Q: What does GLLB-SC give for MgPbSe$_{2}$ [R$\bar{3}$m]?
A: The hole mass (harmonic mean over directions) is 0.310 m_e.

Task: estimate the DFT-PBEsol result for Cd$_{2}$STe [P3m1].
Answer: formation energy -0.4 eV/atom

Q: What does DFT (r2SCAN) give for Lu$_{3}$Y$_{2}$Pt$_{2}$In [I$\bar{4}$2m]?
A: The density is 10.06 g/cm³, the energy above competing phases is 43 meV/atom, the cohesive energy is 5.28 eV/atom and the states at Fermi level is 1.00 per eV per atom.

Q: What does DFT-PBEsol give for platinum?
A: The density of states within about 0.2 eV of the Fermi level is 1.778 states/eV per atom, the mean Fermi velocity is 4.310 10⁵ m/s, the shear modulus (Hill average) is 67.68 GPa, the Young's modulus (Hill average) is 188.4 GPa, the elastic constant C11 is 360.5 GPa and the elastic constant C12 is 255.5 GPa.
Experiment gives it a shear modulus of 63 GPa, a Young's modulus of 170 GPa (fcc), a C11 of 347 GPa (cubic, single crystal, 298 K) and a C12 of 250.7 GPa (cubic, single crystal).